At the PET-MAD-S 1.6 (machine-learned potential) level, RaMgPH in P3m1 shows a volume of the unit cell (4 atoms) of 94.26 Å³ and a volume per atom of 23.56 Å³.
According to r2SCAN+SOC, La₂GaSi₂ in P4/mbm has a cell volume V of 244.8 Å³ and a number of atoms in the cell of 10.
At the DFT (PBEsol) level, Pb2ZrTiO6 in I4mm shows a cell volume V of 266.7 Å³, a number of atoms in the cell of 20 and a volume per atom of 13.33 Å³.
At the r2SCAN+rVV10 level, Al₅BiP₄ in Pmm2 shows a volume of the unit cell of 1710 Å³, a number of atoms in the cell of 80 and a volume per atom of 21.37 Å³.
At the DFT (PBEsol) level, WTi₂VC₄ in R3m shows a unit cell volume (hexagonal axes) of 232.3 Å³ and a number of formula units Z of 3.
According to DFT (PBE), half-Heusler YNiBi has a volume of the conventional unit cell (Z = 4) of 276.4 Å³.
According to DFT (PBE), Rb₄PdPtC₄ in C2/m has a unit-cell volume of 545.3 Å³, a number of formula units Z of 2 and a volume per atom of 27.27 Å³.
At the DFT (PBEsol) level, MgC₂ in C2/m shows a cell volume (12 atoms) of 142.6 Å³.
At the DFT (r2SCAN) level, ordered AlTe₀.₅S₀.₅ in P4/mmm shows a volume of the conventional unit cell of 85.82 Å³, a number of atoms in the cell of 4 and a volume per atom of 21.45 Å³.
According to PET-MAD-S 1.6 (machine-learned potential), Hf₆AlSiC₄ in P6̄m2 has a conventional cell volume of 177.7 Å³, a number of atoms in the cell of 12 and a volume per atom of 14.81 Å³.
According to DFT (PBEsol), MgNi₅Sn in P4/mmm has a unit cell volume of 92.38 Å³, a number of formula units Z of 1 and a volume per atom of 13.20 Å³.
According to DFT (PBEsol), CsCl-type LiTl has a unit-cell volume (2 atoms) of 39.94 Å³.
At the DFT (r2SCAN) level, Ti₃Se in Cmcm shows a unit cell volume of 260.5 Å³, a number of formula units Z of 4 and a volume per atom of 16.28 Å³.
At the B3LYP level, daubréelite (FeCr₂S₄) shows a unit cell volume of 1052 Å³ and a number of atoms in the cell of 56.
According to DFT (r2SCAN), Sr₂FeIr₂ in Immm has a conventional cell volume (Z = 2) of 223.4 Å³.
According to GFN1-xTB (tight binding), Ge9C in R3m has a volume of the conventional unit cell (hexagonal axes) of 661.5 Å³, a number of atoms in the cell of 30 and a volume per atom of 22.05 Å³.
According to DFT (r2SCAN), Zr₄RuOs₃Fe₄Sn₄ in P4̄3m has a unit cell volume (16 atoms) of 255.8 Å³ and a volume per atom of 15.98 Å³.
At the PET-OMat-S (machine-learned potential) level, WTiSi₂ in P2₁/m shows a conventional cell volume of 116.1 Å³ and a number of atoms in the cell of 8.
According to DFT (r2SCAN), orthorhombic Gd₂Si₂O₇ in Pnma has a volume of the conventional unit cell of 582.1 Å³, a number of atoms in the cell of 44 and a volume per atom of 13.23 Å³.
At the DFT (PBE) level, GeSiN₂O in Cc shows a volume of the conventional unit cell (Z = 4) of 263.4 Å³.
At the DFT (r2SCAN) level, ZrInSeS in R3m shows a cell volume (hexagonal axes, 12 atoms) of 295.7 Å³ and a volume per atom of 24.64 Å³.
At the DFT (r2SCAN) level, LaNiGe₂ in Pnma shows a conventional cell volume (Z = 4) of 313.0 Å³ and a volume per atom of 19.56 Å³.
According to DFT (PBEsol), GaAl₂PAs₂ in Cm has a cell volume V of 263.6 Å³ and a number of atoms in the cell of 12.
At the DFT (PBEsol) level, Sc₄WMn₅ in P4/mmm shows a unit-cell volume of 149.9 Å³ and a number of formula units Z of 1.